First-principles data

1. CaCuAuSiSe4 in C2: PBEsol+D3(BJ) (remark: doubtful: it relaxed to a cell whose proportions differ from the given one's by over 8%) unit cell volume (16 atoms) 339.6 Å³
2. CaSiF6 in #225: LDA unit cell volume 463.5 Å³, number of formula units Z 4
3. CuPt2ScO6 in #2: r2SCAN unit cell volume (Z = 4) 446.4 Å³
4. Nb3Pd4Si4 in Immm: MACE-MPA-0 (machine-learned potential) unit cell volume (Z = 2) 331.1 Å³